compound & symmetry & functional & result \\
\hline
C24H16HgMn2N4S6Sb2 & P-1 & r2SCAN+rVV10 shifted to the HSE06 gap & n (λ = 589 nm, E at 39° to a) 2.19; n at 589 nm along the indicatrix axis 50° from the crystallographic c axis 2.37; n at 589 nm along the indicatrix axis 40° from the crystallographic c axis 2.55 \\
WTiTlO5F & Ima2 & r2SCAN shifted to the HSE06 gap & index of refraction for a-polarized light (589 nm) 2.34; refractive index along the b axis at 589 nm 2.28; refractive index along the c axis at 589 nm 2.11 \\
GaZnBaF7 & P21/c & r2SCAN shifted to the HSE06 gap & n (λ = 589 nm, E at 27° to a) 1.50; refractive index along the b axis at 589 nm 1.52; n at 589 nm along the indicatrix axis 32° from the crystallographic c axis 1.52 \\
alpha-sodium azanide & Fddd & r2SCAN shifted to the HSE06 gap & index of refraction for a-polarized light (589 nm) 1.55; refractive index along the b axis at 589 nm 1.62; refractive index along the c axis at 589 nm 1.52 \\
InVCl4 & C2/c & r2SCAN+U+rVV10 shifted to the HSE06 gap & n (λ = 589 nm, E at 28° to a) 1.88; n at 589 nm along the indicatrix axis 54° from the crystallographic c axis 2.19; refractive index along the b axis at 589 nm 2.27 \\
AuMnRbS2 & Cmme & r2SCAN+rVV10 shifted to the HSE06 gap & index of refraction for a-polarized light (589 nm) 2.88; refractive index along the b axis at 589 nm 2.38; refractive index along the c axis at 589 nm 2.59 \\
CaY4S7 & Cm & r2SCAN shifted to the HSE06 gap & n at 589 nm along the indicatrix axis 34° from the crystallographic c axis 2.50; n (λ = 589 nm, E at 19° to a) 2.58; refractive index along the b axis at 589 nm 2.63 \\
ZnYCsTe2Se & Cmcm & r2SCAN+rVV10 shifted to the HSE06 gap & index of refraction for a-polarized light (589 nm) 2.90; refractive index along the b axis at 589 nm 2.61; refractive index along the c axis at 589 nm 2.73 \\
VRb3OF5 & I4mm & r2SCAN+U shifted to the HSE06 gap & n⊥c (λ = 589 nm) 1.48; refractive index along the c axis at 589 nm 1.61 \\
C13H14Cl2CoN2 & Imm2 & r2SCAN+rVV10 shifted to the HSE06 gap & index of refraction for a-polarized light (589 nm) 1.87; refractive index along the b axis at 589 nm 1.89; refractive index along the c axis at 589 nm 1.74 \\
MgCuP2O7 & P-1 & r2SCAN shifted to the HSE06 gap & n at 589 nm along the indicatrix axis 32° from the crystallographic c axis 1.61; n (λ = 589 nm, E at 47° to a) 1.73; refractive index n at 17° from [010] (λ = 589 nm) 1.74 \\
NpI2Br2 & P2/m & r2SCAN+rVV10 shifted to the HSE06 gap & n (λ = 589 nm, E at 44° to a) 2.18; refractive index along the b axis at 589 nm 2.24; n at 589 nm along the indicatrix axis 42° from the crystallographic c axis 3.64 \\
Ac2LiRbS4 & Cmcm & r2SCAN+rVV10 shifted to the HSE06 gap & index of refraction for a-polarized light (589 nm) 2.22; refractive index along the b axis at 589 nm 2.18; refractive index along the c axis at 589 nm 2.20 \\
HgMnBr5 & P-1 & r2SCAN+U+rVV10 shifted to the HSE06 gap & n (λ = 589 nm, E at 15° to a) 1.96; n at 589 nm along the indicatrix axis 8° from the crystallographic c axis 2.01; refractive index n for 589 nm light polarised nearly perpendicular to (010) 2.43 \\
Nb2NpO8 & C2/m & r2SCAN shifted to the HSE06 gap & refractive index along the b axis at 589 nm 2.15; n at 589 nm along the indicatrix axis 44° from the crystallographic c axis 2.21; n (λ = 589 nm, E at 32° to a) 2.32 \\
AuGeAs & C2 & r2SCAN shifted to the HSE06 gap & n (λ = 589 nm, E at 45° to a) 4.42; n at 589 nm along the indicatrix axis 17° from the crystallographic c axis 5.54; refractive index along the b axis at 589 nm 5.39 \\